DFT results

monoclinic SrCaMnSb2 [Cc, #9], transition: Néel; r2SCAN; energy of the disordered local moment (DLM) state above the ordered state: 38 meV per spin; local magnetic moment ratio m_disordered/m_ordered: 101 %; pressure of the spin-disordered paramagnetic state relative to the magnetically ordered state: 0.1 GPa
hexagonal Ra4Pa2O9 [P63/m, #176], non-spin-polarized; r2SCAN; theoretical band gap Eg: 3.34 eV
magnesiochromite (magnesium chromite); r2SCAN (remark: not the ground state); net magnetization: 0.86 μB/atom
LiAlTiO4 [P4122]; r2SCAN with independent particles and G0W0's gap; electronic contribution to the relative permittivity at the independent-particle level: 3.63; reciprocal dispersive power: 38.9; variation of the optical absorption onset with polarisation: 0.10 eV; absorption coefficient at 230 nm: 0.00 per μm
rhombohedral GeBiSbTe4 [R3m, #160], sheet, 1L; optB88-vdW; surface electron affinity (EA): 4.38 eV
orthorhombic LiMg2In2 [Immm, #71]; r2SCAN, from the optical spectrum; plasma frequency ωp of the free electrons: 7.50 eV
triclinic CsSi4(SeH)3Se7 [P1, #1]; DD-r2SCANH with spin-orbit coupling; lowest direct band-to-band transition energy minus band gap in DD-r2SCANH: 0.03 eV
monoclinic Cs2K3TlO4 [P21/m, #11]; r2SCAN; D_calc: 4.70 g/cc; energy relative to the most stable decomposition products: 22 meV/atom; cohesive energy (E_coh): 2.96 eV per atom
α-aluminum trifluoride, under biaxial strain of -3% in the (0001) plane; PBEsol; ΔE vs. the undeformed cell: 5.218 meV/atom; direction-averaged in-plane stress σip (positive for tension): -1.788 GPa
tetragonal LuInAl2As4 [P4/mmm, #123]; r2SCAN; D(E) averaged from about 0.2 eV below to about 0.2 eV above EF: 0.286 states/eV per atom
hexagonal LiFe6Ge6 [P6/mmm, #191], double counting: fixed, kelvin: 600; PBEsol+DMFT at 600 K with a fixed double counting, paramagnetic; gap in the paramagnetic DMFT spectral function: 0.0 eV; effective mass enhancement from dynamical mean-field theory: 3.1; Sommerfeld constant per formula unit calculated within DMFT: 222.9 mJ/(mol K²); largest screened local moment along one axis from paramagnetic DMFT: 1.3 μ_B; largest DMFT instantaneous local moment m_inst along the spin quantisation axis: 2.05 μ_B
AlN (aluminium nitride), at p = 5 GPa; PET-OMAD-S+D3(BJ) (machine-learned potential); isotropic average of the lattice thermal conductivity tensor at 300 K: 378.2 W m⁻¹ K⁻¹; κL (⊥ c, 300 K): 389.8 W m⁻¹ K⁻¹; c-axis lattice thermal conductivity at 300 K: 355.0 W m⁻¹ K⁻¹; direction-averaged lattice contribution to the thermal conductivity at 300 K with every element isotopically pure: 378.8 W m⁻¹ K⁻¹ [expt.: AlN (2H, P63mc) at ambient pressure: thermal conductivity 2.85 W/(cm K); AlN (P63mc) at ambient pressure: thermal conductivity 170 W/(m K) (packaging ceramic); AlN (hexagonal, P63mc) at ambient pressure: thermal conductivity 285 W/(m K)]
rhombohedral BaAg4Sb2 [R-3m, #166]; r2SCAN; formation energy per atom: -0.39 eV per atom
hexagonal InCu2Sb [P-6m2, #187]; r2SCAN; intrinsic resistivity at 300 K: 7.9 μΩ cm
Tl2Ag2TeS [Pmn21]; PBEsol, harmonic; PBEsol frequency of the lowest zone-center optical mode (imaginary given as negative): 19 cm^-1; PBEsol maximum zone-center phonon frequency without the nonanalytic term: 214 cm^-1; lowest cell-doubling zone-boundary phonon frequency from PBEsol (imaginary frequencies given as negative): 15 cm^-1; most negative imaginary-mode wavenumber calculated with the PBEsol functional (0 if none): 0 cm^-1; highest phonon frequency calculated with PBEsol: 219 cm^-1; mean vibrational frequency calculated with the PBEsol functional: 81 cm^-1
Ti4MoBeTe2 [I4/mcm]; r2SCAN; net magnetization: 0.00 μB/atom
cubic CsNa3I4 [Pm-3m, #221]; PBEsol (remark: doubtful); directionally averaged hole effective mass (harmonic mean): 0.760 m0
orthorhombic Cr2VWO8 [Immm, #71]; PBE+U; net magnetization: 0.58 μB/atom
InBi [P4/nmm], no spin; r2SCAN; D_calc: 8.50 g/cc; cohesive energy (E_coh): 2.37 eV per atom; electronic density of states at the Fermi level N(EF): 0.25 per eV per atom
Ba2CoSbO6 [P4mm]; r2SCAN; D_calc: 6.83 g/cc; energy relative to the most stable decomposition products: 26 meV/atom; cohesive energy (E_coh): 5.03 eV per atom
trigonal AgScTe2 [P-3m1, #164]; r2SCAN+rVV10; net magnetization: 0.00 μB/atom
monoclinic Rb3FeO3 [C2/m, #12]; r2SCAN; D_calc: 4.27 g/cc; energy relative to the most stable decomposition products: 1 meV/atom; cohesive energy (E_coh): 3.77 eV per atom
monoclinic Pd5Cl14 [C2/m, #12], gap: HSE06, wavelength: 589, thickness: 500; an independent-particle absorption spectrum (r2SCAN+rVV10, shifted to HSE06's gap); theoretical absorption onset relative to the band gap: 0.03 eV; variation of the optical absorption onset with polarisation: 0.01 eV; absorption coefficient at 589 nm: 67.79 per μm; theoretical maximum solar cell efficiency for a film 500 nm thick: 28.3 %; birefringence at 589 nm: 2.182
LiYS2 [R-3m]; WC; directionally averaged hole effective mass (harmonic mean): 0.857 m0